Computed values

Compound	Space group	Functional	Remark	net magnetic moment per f.u. [Bohr magnetons]
Na2Cd2S3	R-3m	HSE06+D3	-	0.00
RbTl2TaSe4	I-42m	r2SCAN+rVV10	-	0.00
tetragonal TiMnTe₈	P422	DFT-r2SCAN	another spin order may be lower	3.61
cubic Zr₂Rh₆B	Fm3̄m	DFT-r2SCAN	-	0.00
triclinic La₂CoNiO₅	P1̄	DFT-r2SCAN	another spin order may be lower	3.00
monoclinic CaNd₂Pd₂	C2/m	DFT-r2SCAN	4f moments left out	0.00
orthorhombic Ni₄AgCu	Amm2	DFT-HSE06	another spin order may be lower	3.74
triclinic B₂P₆S₁₂	P1̄	r2SCAN+D4	-	0.00
MoCoB	P-62m	DFT-PBE	-	0.22
monoclinic AgZnInTe₃	Cm	HSEsol	-	0.00
cubic WFe₂	Fd3̄m	optB86b-vdW	-	1.92
monoclinic ScOsO₄	P2₁/c	DFT-r2SCAN	-	0.00
trigonal TaWCrN₃	P3m1	WC	doubtful: the result may owe much to the strain of another method's geometry; another spin order may be lower	1.79
hexagonal Rb₂OsO₃	P6₃/m	r2SCAN+rVV10	-	0.00
monoclinic LiMnPd₂O₆	C2/m	r2SCAN+U	-	0.00
triclinic Sn(SCN)₂	P1̄	r2SCAN+rVV10	-	0.00
tetragonal ZnMoF₆	I4/mmm	DFT (LDA)	another spin order may be lower	2.0
orthorhombic Na₂MnTlF₇	Ima2	PBE+U	-	0.00
orthorhombic Na₂VBr₂Cl₂	Cmmm	r2SCAN+U+rVV10	-	0.00
tetragonal Cr₂ZrCN₂	I4mm	DFT (LDA)	another spin order may be lower	4.00
monoclinic CsTiO(NO₃)₃	P2₁	DFT-r2SCAN	-	0.00
rhombohedral CoPbF₆	R3̄	DFT-PBEsol	other calculations of this phase find no net moment	3.35
orthorhombic Sm₄Ni₃Rh	Pmm2	DFT-r2SCAN	4f moments left out	0.00
anti-NiAs-type MoH	-	DFT-PBE	-	0.00
monoclinic SbVSe₄	P2/m	DFT-PBE	another spin order may be lower	0.7
monoclinic NaLiTiO₃	C2/c	DFT-r2SCAN	-	0.00
CdCl2-type CoCl2	R-3m	WC	other calculations of this phase find no net moment	3.0
cubic Cs₂Hg₃Sn₂	P4̄3m	DFT-r2SCAN	-	0.00
tetragonal MgPd₄Au₄	I4/mmm	DFT-r2SCAN	-	0.00
triclinic Zn₁₆Ge₁₅BiSb₃₁Po	P1	HSEsol	-	0.00
BaAl12O19	P63mc	DFT-r2SCAN	-	0.00
Rb3Au3P2	R-3m	DFT-PBE	-	0.00